Computed values

* TiZrBe4 [Immm]: HSE06 unit cell volume 148.5 Å³, number of formula units Z 2, volume per atom 12.37 Å³
* YPuNBr3 [C2/m]: r2SCAN+rVV10 unit cell volume (Z = 4) 626.4 Å³, volume per atom 26.10 Å³